When MgZn3Se3Te in P3m1 is calculated with hybrid DFT (HSE06), the conventional cell volume is 203.4 Å³ and the number of formula units Z is 1.

We ran r2SCAN+U+rVV10 on MnFe4In5O15 in Cmcm and found that its unit cell volume is 1170 Å³ and its number of atoms in the cell is 100.

When TaSiC2 in P63mc is calculated with DFT-PBE, the unit cell volume (8 atoms) is 99.68 Å³.

We ran optPBE-vdW on Li2AuCu3 in P4/mmm and found that its cell volume V is 83.67 Å³, its number of formula units Z is 1 and its volume per atom is 13.95 Å³.

We ran r2SCAN+D4 on AgCNO in Cmcm and found that its unit cell volume (16 atoms) is 236.6 Å³ and its volume per atom is 14.79 Å³.

When Sr2ZnBi2 in Ibam is calculated with PET-MAD-S 1.6 (machine-learned potential), the cell volume V is 673.6 Å³ and the number of atoms in the cell is 20.

When Sc3RuGaAl2Ge2 in Amm2 is calculated with DFT (r2SCAN), the unit cell volume is 312.8 Å³ and the number of atoms in the cell is 18.

When Y3Au2 in Cmmm is calculated with SOGGA, the unit cell volume is 253.7 Å³ and the number of atoms in the cell is 10.

We ran hybrid DFT (HSE06) on Tl2PbI2Cl2 in Cm and found that its unit cell volume (14 atoms) is 589.8 Å³.

We ran DFT-PBEsol on HgCd2Zn2S5 in R3m and found that its unit cell volume (hexagonal axes) is 687.5 Å³ and its number of atoms in the cell is 30.

We ran hybrid DFT (HSE06) on Ti3Pt2Ga in P4/mmm and found that its unit cell volume is 91.52 Å³ and its number of formula units Z is 1.

We ran r2SCAN+rVV10 on PbSn2(SO4)2(SeO4)4 in P-1 and found that its unit cell volume (Z = 1) is 450.8 Å³.

We ran r2SCAN+D3(BJ) on HfPt2S2Se4 in Cm and found that its cell volume V (Z = 2) is 392.9 Å³ and its volume per atom is 21.83 Å³.

When CuHg2ScTe4 in Cm is calculated with MACE-MPA-0 (machine-learned potential), the volume of the conventional unit cell (Z = 2) is 545.4 Å³ and the volume per atom is 34.09 Å³.

When Na2Nb2O3Se3 in R3 is calculated with MACE-MPA-0 (machine-learned potential), the conventional cell volume (hexagonal axes) is 564.1 Å³ and the number of atoms in the cell is 30.

When PtGeS in P213 is calculated with DFT (r2SCAN), the unit-cell volume (Z = 4) is 205.4 Å³.

When CsLaHf2S6 in C2/m is calculated with DFT (r2SCAN), the unit cell volume (20 atoms) is 666.2 Å³.

We ran DFT (r2SCAN) on TiNi4Pd in F-43m and found that its unit cell volume is 287.8 Å³ and its number of atoms in the cell is 24.

When Cs10O3I4 in I4/mmm is calculated with r2SCAN+rVV10, the unit-cell volume (34 atoms) is 1409 Å³.

When LiI in P-3m1 is calculated with rVV10, the unit cell volume (4 atoms) is 127.6 Å³.

We ran EAM (force field) on PtAu in P4/mmm and found that its cell volume (6 atoms) is 96.63 Å³.

When V2GaC in R3m is calculated with hybrid DFT (HSE06), the unit cell volume (hexagonal axes, 12 atoms) is 138.7 Å³ and the volume per atom is 11.56 Å³.

When VAg2 in Cmcm is calculated with MACE-MPA-0 (machine-learned potential) (remark: not the ground state), the volume of the unit cell (12 atoms) is 203.6 Å³.

We ran PET-OMat-S (machine-learned potential) on VAl4 in I4/m and found that its unit cell volume is 153.6 Å³ and its number of atoms in the cell is 10.

When cubic MgZrF6 is calculated with r2SCAN0, the conventional cell volume is 499.8 Å³, the number of formula units Z is 4 and the volume per atom is 15.62 Å³.

We ran PET-MAD-S 1.6 (machine-learned potential) on Ga5Si in P-62m and found that its cell volume V (Z = 1) is 103.5 Å³.

We ran MACE-MPA-0 (machine-learned potential) on Y5NiSe4 in I4/m and found that its volume of the unit cell (20 atoms) is 484.4 Å³ and its volume per atom is 24.22 Å³.

When Ca2AlTaO6 in R-3 is calculated with DFT (r2SCAN), the conventional cell volume (hexagonal axes) is 333.3 Å³ and the number of formula units Z is 3.

When ZrSn2F8 in C2/m is calculated with r2SCAN+rVV10, the volume of the unit cell is 367.8 Å³ and the number of atoms in the cell is 22.

We ran DFT (r2SCAN) on MgAg4Al2 in R-3m and found that its volume of the unit cell (hexagonal axes) is 370.9 Å³, its number of formula units Z is 3 and its volume per atom is 17.66 Å³.

When 1T-PdTe2 is calculated with OFR2, the unit-cell volume is 72.51 Å³ and the number of formula units Z is 1.

We ran DFT (r2SCAN) on Zr5Pb3Se in P63/mcm and found that its cell volume V is 402.3 Å³ and its number of atoms in the cell is 18.